Task: estimate the MACE-MPA-0 (machine-learned potential) result for Ni2Nb3 (space group I4/mmm).
Answer: cell volume 153.0 Å³ and number of formula units Z 2

Q: What does DFT (r2SCAN) give for AuPd4S (space group C2/c)?
A: The unit-cell volume (24 atoms) is 383.5 Å³.

Task: estimate the vdW-DF-cx result for 3R-WS2 (space group R3m).
Answer: volume of the conventional unit cell (hexagonal axes, Z = 3) 159.0 Å³

Task: estimate the DFT (r2SCAN) result for Sr2MgAg3Sn4 (space group P-4m2).
Answer: unit-cell volume (Z = 1) 258.8 Å³